Computed values

formula; space group; system; functional; remark; result; lab value
BaCaLa2Ru; P4/mmm; -; r2SCAN; -; "shear modulus μ 17.1 GPa; E 43.8 GPa; Poisson ratio (ν) 0.28; ρ 4.95 g/cm3; incompressibility K 32.3 GPa; universal anisotropy factor AU 0.36"; -
KHf3N4; R-3m; -; r2SCAN+rVV10; -; atomic volume 13.2 A^3/atom; -
MgIn5Sn; P4/mmm; -; r2SCAN; -; "n(Sn 5p) per atom summed over filled states 2.4; tin 5p band centre (filled states only, Fermi level at zero) -3.02 eV"; -
Rb2AcNpSe4; P2/m; -; HSE06; -; theoretical smallest direct band-gap energy Eg,dir 2.00 eV; -
Nd4Ge3S12; R3c; -; r2SCAN; -; "shear modulus μ 15.0 GPa; E 41.3 GPa; Poisson ratio (ν) 0.38; ρ 4.49 g/cm3; incompressibility K 55.8 GPa; universal anisotropy factor AU 2.8"; density = 4.59 g/cm³ (rhombohedral, hexagonal axes, calculated from X-ray cell)
thortveitite-type yttrium disilicate; -; substitutional F on the O site, 4i site, fractional coordinates 0.38, 0, 0.71, growth regime where this defect forms most readily; r2SCAN with HSE06 band edges; -; energy of defect formation with the Fermi level at the gap centre 0.26 eV; -
NiPd5Cu2; Pbam; -; r2SCAN; -; magnetic moment per atom 0.25 μB per atom; -
Ni2In2Sb; P-3m1; -; r2SCAN; -; N(E) within ~0.2 eV of EF 0.487 states/eV per atom; -
Hf3ZrS8; R-3m; electrons; HSE06+SOC; -; "maximum power factor per unit relaxation time (PF/τ) at 300 K 13 ×10¹⁰ W/(m K² s); maximum power factor per unit relaxation time (PF/τ) at 600 K 39 ×10¹⁰ W/(m K² s); maximum power factor per unit relaxation time (PF/τ) at 900 K 67 ×10¹⁰ W/(m K² s)"; -
wurtzite gallium nitride; P6_3mc; F interstitial adjacent to substitutional C on the Ga site; HSE06; C_Ga–F_i can rearrange into a lower defect; "(+/0) charge transition level above the VBM 0.89 eV; (+/0) charge transition level below the CBM 2.31 eV"; -
CsKSn2O3; R-3m; -; r2SCAN+rVV10; -; "density-of-states mass of conduction electrons 0.72 mₑ; conduction band effective density of states Nc at 300 K 1.5e+19 cm⁻³; energy offset of the second conduction band from the first 0.00 eV; effective hole mass 0.27 mₑ; valence band DOS mass 0.26 mₑ; effective density of states at the valence band edge at 300 K 3.3e+18 cm⁻³"; -
Nb2OF8; P2/c; -; r2SCAN+SOC; -; r2SCAN+SOC band gap 5.13 eV; -
Ti5FeSb2; I4/mcm; -; r2SCAN; -; ΔHf -0.44 eV per atom; -
a-Hf0.56La0.23Al0.21O1.78; -; -; r2SCAN+rVV10; a learned potential made the glass; "mass density 7.610 g/cm3; E 129.092 GPa; average cation coordination number 6.152; bond length averaged over all bonds 2.167 Å; formation energy per atom (E_form) -3.660 eV per atom"; -
TbB4; P4/mbm; -; r2SCAN0; -; "elastic stiffness c33 475 GPa; elastic stiffness c44 118 GPa; elastic stiffness c66 145 GPa"; -
Zr5Al3N; P63/mcm; (11-21) surface; r2SCAN; -; surface energy 1.92 J m⁻²; -
AgAl2; P3m1; -; r2SCAN; -; "Ag 4d projected DOS at the Fermi level (states/eV per Ag atom) 0.058; Al 3p projected DOS at the Fermi level (states/eV per Al atom) 0.23"; -
La3In2Al2; C2/m; -; r2SCAN; -; "principal component of the electric field gradient at the indium site -9.39 ×10²¹ V/m²; In quadrupolar asymmetry parameter ηQ 0.21; magnitude of CQ(In) 175 MHz; highest pure quadrupole resonance frequency of indium 29.1 MHz; principal component of the electric field gradient at the aluminum site 0.61 ×10²¹ V/m²; Al quadrupolar asymmetry parameter ηQ 0.09"; -
strontium ferrate(IV); P2_1/m; -; HSE06; -; theoretical smallest direct band-gap energy Eg,dir 1.93 eV; -
Y2ZrP3; I4/mmm; -; r2SCAN; -; ΔHf -1.73 eV per atom; -
SrCaCrF7; Pnma; -; r2SCAN+U; -; "shear modulus μ 27.8 GPa; E 73.4 GPa; Poisson ratio (ν) 0.32; ρ 3.64 g/cm3; incompressibility K 68.1 GPa; universal anisotropy factor AU 1.7"; -
Nb2Mo4Co3Ru3; Pmm2; 1 + 1 superlattice; LDA; -; N(E) within ~0.4 eV of EF 1.078 states/eV per atom; -
NiSbO2; C222_1; -; r2SCAN+U; -; "effective hole mass parallel to a 0.40 mₑ; effective hole mass along the crystallographic c axis 3.0 mₑ; b-axis hole effective mass 21 mₑ"; -
TiNbMn; I4mm; -; r2SCAN; -; "n(Ti 3d) per atom summed over filled states 2.9; titanium 3d band centre (filled states only, Fermi level at zero) -1.56 eV; n(Nb 4d) per atom summed over filled states 4.4; niobium 4d band centre (filled states only, Fermi level at zero) -2.09 eV; n(Mn 3d) per atom summed over filled states 6.0; manganese 3d band centre (filled states only, Fermi level at zero) -1.55 eV"; -